Computed values

Crystal, Symmetry, System, Functional, Remark, Result
MnCrV4(110), No. 123, 4.1 Å film, r2SCAN, -, density of electronic states g(E) within roughly 0.2 eV on either side of the Fermi level 1.518 states/eV per atom
MoZn, I4/mmm, -, r2SCAN, -, "unscreened Drude plasma energy 4.06 eV; minimum principal-axis bare plasma energy ħω_p,min 2.87 eV; ħω of the lowest plasmon 18.10 eV; solar absorptance of an opaque sample 42 %; visible light transmission (VLT) through a 10 nm film 17 %; energy width ΔE of the hyperbolic window 0.00 eV"
Sn3RhBa3, No. 12, Mössbauer signal from 119Sn nuclei, r2SCAN, -, ⟨δ⟩ relative to CaSnO3 or SnO2 2.01 mm/s
"film of I4_1/amd TiO2 (112) on F-43m GaP (110), lattice match 2", -, -, r²SCAN+rVV10, -, work of separation 0.400 J m⁻²; shortest nearest-neighbor distance across the interface 1.86 Å; interface dipole barrier -0.0296 eV
Pt2Ru3Ta2, No. 12, -, r2SCAN, -, worst-axis ρ0λ 17.2 ×10⁻¹⁶ Ω m²
ScOCl, No. 59, Se substituting for Cl (Se_Cl), HSE06, further charges may be stable, E(+3/+1) - E_VBM 1.19 eV; E_CBM - E(+3/+1) 4.81 eV; E(+1/0) - E_VBM 2.08 eV; E_CBM - E(+1/0) 3.91 eV; E(0/−1) - E_VBM 3.15 eV; E_CBM - E(0/−1) 2.85 eV
Rb4P2Se9, No. 15, -, r²SCAN+rVV10 shifted to the HSE06 gap, -, "calculated optical absorption onset relative to Eg 0.13 eV; optical absorption edge at 10 μm⁻¹ (direct transitions only) 2.94 eV; linear absorption coefficient (direct transitions, 589 nm) 0.00 per μm; ideal PCE at 0.5 μm absorber thickness (direct transitions only) 12.2 %"
NaAgBaSe2, No. 67, -, TM, -, cell volume per atom 26 Å³/atom
AlCo5, No. 65, -, r2SCAN, -, stiffness matrix element C44 146 GPa; stiffness matrix element C55 132 GPa; stiffness matrix element C66 157 GPa
IrCo7, No. 225, -, r2SCAN, -, Co spin moment magnitude (with SOC) 2.01 Bohr magnetons; Ir spin moment magnitude (with SOC) 0.80 Bohr magnetons; total spin magnetic moment with spin-orbit coupling 14.20 μB per formula unit
Au2AgO4, No. 88, at 300 K, r2SCAN, -, "single-grain lattice thermal conductivity κl (a axis, 100 nm grain) 8.4 W/(m K); lattice contribution to the thermal conductivity along b within one grain of size 100 nm 8.4 W/(m K); c-axis lattice thermal conductivity of a single 100 nm grain 8.2 W/(m K)"
C6H5N3, No. 14, -, r2SCAN, -, ΔHf 0.0 eV atom⁻¹
ordered Cd0.75Mg0.25Se0.75Te0.25, No. 156, -, PBEsol, -, ΔHf -0.6 eV atom⁻¹
Ni5MgAs2, No. 71, -, r2SCAN, -, real part of the relative permittivity at 633 nm -7.3; absorptive part ε2 of the complex permittivity for 633 nm light 20
Mo2Ag6O7ClF3, No. 156, -, r2SCAN, -, mean phonon frequency ⟨ω⟩ for Ag atoms 76 cm^-1; mean phonon frequency ⟨ω⟩ for Mo atoms 274 cm^-1; mean phonon frequency ⟨ω⟩ for O atoms 409 cm^-1; mean phonon frequency ⟨ω⟩ for Cl atoms 163 cm^-1; mean phonon frequency ⟨ω⟩ for F atoms 253 cm^-1
Ag3Y2La, No. 123, -, r2SCAN, -, bulk modulus B0 66 GPa
Cu2Ag3, No. 69, -, PET-MAD-S 1.6 (machine-learned potential), -, cell volume per atom 15 Å³/atom
Ti2O3, No. 60, start: r²SCAN, G0W0 from r²SCAN, -, CBM exchange splitting ΔEex (G₀W₀/r²SCAN) 0.00 eV; valence band edge spin splitting (G0W0 on r2SCAN) 0.00 eV
ZrS3(001), No. 11, -, "band alignment (HSE06, as a correction to r²SCAN+rVV10)", -, HER driving force of conduction-band electrons at pH 7 from HSE06 -0.57 eV; VBM offset below the O₂/H₂O redox level at pH 7 (HSE06) 1.22 eV; lesser of the H₂ and O₂ evolution margins in neutral water at the lowest-energy facet with the HSE06 hybrid functional -0.57 eV
InGe2, No. 166, -, r2SCAN, -, ΔHf 0.0 eV atom⁻¹
MnKCl3, No. 221, -, r²SCAN+U, -, principal component of the electric field gradient at the potassium site 0.00 ×10²¹ V/m²; principal component of the electric field gradient at the manganese site 0.00 ×10²¹ V/m²; principal component of the electric field gradient at the chlorine site 9.46 ×10²¹ V/m²; EFG asymmetry parameter η at the Cl site 0.00; magnitude of CQ(Cl) 18.7 MHz; position of the highest-frequency peak in the chlorine NQR spectrum 9.34 MHz
VCoRb2S4, No. 70, -, HSE06, -, calculated direct band gap 1.73 eV
Al3Cu4Ag, No. 156, -, OFR2, -, cell volume per atom 14 Å³/atom
AuLaCa2Ba, No. 123, -, r2SCAN, -, D(EF) 1.05 per eV per atom